First-principles data

At the r²SCAN, quasi-harmonic to first order, at constant pressure, with the electrons' part, if any level, Ba₄Nd₂Cu₅TaO₁₄ [P4/mbm] shows a Cp(300 K) from r2SCAN of 559 J/(mol K).